hafnium triselenide in P21/m by r²SCAN+rVV10 -> maximum over directions of the lattice thermal conductivity (LTC) at 300 K using r²SCAN with a dispersion correction 8.0 W m-1 K-1
LaGaAl2 in Ama2 by r2SCAN -> 5d orbital population per La atom (occupied states) 2.4, La 5d-band center vs. E_F (occupied states) -1.89 eV, 4f orbital population per La atom (occupied states) 0.1, La 4f-band center vs. E_F (occupied states) -1.29 eV, 4s orbital population per Ga atom (occupied states) 1.1, Ga 4s-band center vs. E_F (occupied states) -5.91 eV
Mg3Co3Si8 in F-43m by r2SCAN -> electron count per formula unit in the interstitial region 0.17
ScGeNbO6 in P42nm, at T = 600 K by r2SCAN -> median phonon MFP for thermal transport 9.4 nm, median velocity of the phonons responsible for heat conduction 4.0 km/s, median τ_ph (heat carriers) 1.8 ps